First-principles data

| crystal | space group | theory | result |
|---|---|---|---|
| tetragonal Ga3Rh | P42/mnm | r2SCAN+rVV10 | unit cell volume (Z = 4) 273.3 Å³; volume per atom 17.08 Å³ |
| Nb2AsP | Cm | r2SCAN | unit cell volume 267.8 Å³; number of formula units Z 4 |
| monoclinic Br2Cl2Cs2InK | P2/m | PBEsol | unit cell volume (8 atoms) 304.2 Å³ |
| Li2Ca4ZnCd | R-3m | PBEsol | unit cell volume (hexagonal axes) 643.8 Å³; number of atoms in the cell 24; volume per atom 26.82 Å³ |
| tetragonal ordered PbSe0.5S0.5 | P4/mmm | LDA | unit cell volume 104.8 Å³; number of atoms in the cell 4 |
| trigonal AlAs2LiMg | P3m1 | r2SCAN | unit cell volume 103.2 Å³; number of atoms in the cell 5 |
| trigonal CuMgP2Y | P3m1 | PET-OMAD-S (machine-learned potential) | unit cell volume 91.80 Å³; number of formula units Z 1 |
| hexagonal CdSe | - | optB86b-vdW | unit cell volume (4 atoms) 115.6 Å³ |
| monoclinic BFe3O5 | P2/m | r2SCAN+U | unit cell volume (18 atoms) 180.4 Å³ |
| Pb2In(PO4)(P2O7) | P21/c | r2SCAN | unit cell volume 927.5 Å³; number of atoms in the cell 68 |
| monoclinic ordered Zr2FePtSb0.5As1.5 | C2 | PBEsol | unit cell volume (24 atoms) 437.9 Å³ |
| KLi2TlF6 | R3 | r2SCAN | unit cell volume (hexagonal axes) 380.1 Å³; number of atoms in the cell 30 |
| tetragonal HfN5Ti2V2 | I4/mmm | r2SCAN | unit cell volume 193.9 Å³; number of atoms in the cell 20 |
| monoclinic Nb2O7Sn | Cc | r2SCAN+rVV10 | unit cell volume (Z = 4) 479.2 Å³ |
| orthorhombic HfLa2O7Zr | Imma | r2SCAN | unit cell volume 628.8 Å³; number of formula units Z 4 |
| Fr2PtH2 | I4/mmm | r2SCAN | unit cell volume 278.2 Å³; number of atoms in the cell 10 |